Calculated properties

1. C16H20Cl2CuN4O10 (P-1, No. 2): r²SCAN+rVV10 average Bader charge of N -1.32 e, average Bader charge of H 0.13 e, average Bader charge of Cu 1.19 e, average Bader charge of C 0.36 e, average Bader charge of O -1.09 e, average Bader charge of Cl 3.30 e
2. Fe3Zn13 (Amm2, No. 38): r²SCAN average Bader charge of Fe 0.09 e, average Bader charge of Zn -0.02 e
3. Mg2Cr3TiS8 (R-3m, No. 166): r²SCAN average Bader charge of Mg 1.67 e, average Bader charge of Cr 1.43 e, average Bader charge of Ti 1.76 e, average Bader charge of S -1.18 e
4. Tl3NpSe4 (C2/c, No. 15): r²SCAN+rVV10 average Bader charge of Tl 0.58 e, average Bader charge of Np 1.88 e, average Bader charge of Se -0.91 e
5. TiTaZn4 (F-43m, No. 216): r²SCAN average Bader charge of Ti 1.20 e, average Bader charge of Ta 0.47 e, average Bader charge of Zn -0.42 e
6. SrRhPdGa2 (I-4m2, No. 119): r²SCAN average Bader charge of Sr 1.40 e, average Bader charge of Rh -0.75 e, average Bader charge of Pd -0.71 e, average Bader charge of Ga 0.03 e
7. Cu2AgAu (P4/mmm, No. 123): r²SCAN average Bader charge of Cu 0.25 e, average Bader charge of Ag 0.01 e, average Bader charge of Au -0.50 e
8. Pd5PtIn2 (Pbam, No. 55): r²SCAN average Bader charge of Pd -0.25 e, average Bader charge of Pt -0.57 e, average Bader charge of In 0.91 e
9. CsK2VSe4 (I-42m, No. 121): r²SCAN+rVV10 average Bader charge of Cs 0.80 e, average Bader charge of K 0.82 e, average Bader charge of V 1.48 e, average Bader charge of Se -0.98 e
10. CsIO4 (Pnma, No. 62): r²SCAN average Bader charge of Cs 0.93 e, average Bader charge of I 3.35 e, average Bader charge of O -1.07 e
11. MnS3O9 (Cc, No. 9): r²SCAN+U average Bader charge of Mn 1.67 e, average Bader charge of S 3.51 e, average Bader charge of O -1.36 e
12. CaPdF4 (I-4m2, No. 119): r²SCAN average Bader charge of Ca 1.71 e, average Bader charge of Pd 1.07 e, average Bader charge of F -0.69 e
13. Nb2Ni9Cu (P4/mmm, No. 123): r²SCAN average Bader charge of Nb 1.28 e, average Bader charge of Ni -0.29 e, average Bader charge of Cu 0.02 e
14. KAgCrBr6 (P312, No. 149): r²SCAN+U+rVV10 average Bader charge of K 0.85 e, average Bader charge of Ag 0.67 e, average Bader charge of Cr 1.51 e, average Bader charge of Br -0.51 e
15. C6H16N2O7P2Zn (P-1, No. 2): r²SCAN+rVV10 average Bader charge of N -1.10 e, average Bader charge of H 0.22 e, average Bader charge of Zn 1.40 e, average Bader charge of C 0.05 e, average Bader charge of P 3.69 e, average Bader charge of O -1.49 e
16. half-Heusler YbPtSb: r²SCAN average Bader charge of Yb 1.56 e, average Bader charge of Pt -1.37 e, average Bader charge of Sb -0.20 e